DFT results

Formula & Symmetry & Method & Result \\
\hline
ordered Sn0.5Ge0.5 & P3m1 & MACE-MPA-0 (machine-learned potential) & cell volume (8 atoms) 231.1 Å³ \\
Ba1 Mg4 Sb2 Sn1 & P4/mmm & HSEsol & cell volume 226.9 Å³; number of atoms in the cell 8 \\
ordered Ta0.5Nb1.5CN & P-6m2 & PBEsol & cell volume (8 atoms) 85.52 Å³ \\
As2 Mg2 Ni1 Pd1 & Ibam & r2SCAN & cell volume (Z = 4) 398.6 Å³; volume per atom 16.61 Å³ \\
Ge3 N2 O3 & Cmcm & r2SCAN & cell volume 340.5 Å³; number of formula units Z 4 \\
Au2 Ni1 O6 Tl1 & C2/c & r2SCAN+U & cell volume 493.2 Å³; number of atoms in the cell 40 \\
La2 Na2 O6 Pt1 & C2 & r2SCAN & cell volume (44 atoms) 594.0 Å³ \\
NaBiO2 & Cc & HSE06+D3 & cell volume (Z = 4) 234.2 Å³; volume per atom 14.64 Å³ \\
ordered LiTa0.25Nb0.75O3 & R3 & PBEsol & cell volume (hexagonal axes) 630.4 Å³; number of atoms in the cell 60 \\
Cu1 Ga1 Hg2 S3 Te1 & P1 & r2SCAN & cell volume (8 atoms) 192.7 Å³ \\
Ba2 Li2 S5 U1 & C2/m & r2SCAN & cell volume (20 atoms) 492.8 Å³ \\
Cu1 Ir2 Mg3 & Cmmm & HSE06 & cell volume (Z = 2) 177.9 Å³ \\
Ru1 Sb2 U1 & P4/nmm & PET-OMat-S (machine-learned potential) & cell volume 176.3 Å³; number of atoms in the cell 8; volume per atom 22.04 Å³ \\
Ba3(CO3)Cl4 & Pnma & r2SCAN & cell volume 1003 Å³; number of formula units Z 4; volume per atom 22.79 Å³ \\
MgZnO2 & Cmmm & PET-OMat-S (machine-learned potential) & cell volume 205.9 Å³; number of formula units Z 4 \\
Na3TmTl4 & I-4m2 & r2SCAN & cell volume 411.2 Å³; number of formula units Z 2 \\
quartz (SiO2) & P3221 & rigid-ion Morse (force field) & cell volume (9 atoms) 114.1 Å³ \\
Hf3 Ni2 Zn1 & P4/mmm & PBEsol & cell volume 96.13 Å³; number of atoms in the cell 6 \\
hcp Ni & P63/mmc & PET-OMat-S (machine-learned potential) & cell volume 21.63 Å³; number of atoms in the cell 2; volume per atom 10.81 Å³ \\
Li3 S8 Tb3 Zr1 & R-3m & r2SCAN & cell volume (hexagonal axes) 969.3 Å³; number of atoms in the cell 45 \\
ordered K2Sn0.5Ge0.5SeTe & Pm & r2SCAN+rVV10 & cell volume 367.1 Å³; number of atoms in the cell 10; volume per atom 36.71 Å³ \\
Ag1 Ca2 Pd2 & C2/c & r2SCAN & cell volume 433.2 Å³; number of formula units Z 4 \\
K2BaS2 & I4/mmm & WC & cell volume (10 atoms) 286.6 Å³; volume per atom 28.66 Å³ \\
Bi1 Pb1 Pd2 & Cm & r2SCAN & cell volume (Z = 4) 338.7 Å³ \\
Ca1 O6 V2 & P-31m & MACE-MPA-0 (machine-learned potential) & cell volume (9 atoms) 112.1 Å³ \\
WReS3Se & P3m1 & LDA & cell volume 104.1 Å³; number of atoms in the cell 6 \\
Ta1 W1 & Cmmm & LDA & cell volume (Z = 2) 64.48 Å³ \\
Ag1 Ba1 Hf1 Na1 S4 & P-42c & MACE-MPA-0 (machine-learned potential) & cell volume 424.9 Å³; number of atoms in the cell 16 \\
As3 P1 Si2 Zn2 & C2 & HSE06 & cell volume 334.6 Å³; number of formula units Z 2 \\
Hf1 Sb6 Sr1 & P4/mmm & PBEsol & cell volume (Z = 1) 208.9 Å³ \\
Al2 Ga3 N6 Sc1 & P3m1 & PET-OMat-S (machine-learned potential) & cell volume 142.2 Å³; number of formula units Z 1; volume per atom 11.85 Å³ \\
chalcopyrite AgFeSe2 & I-42d & r2SCAN & cell volume (16 atoms) 384.2 Å³ \\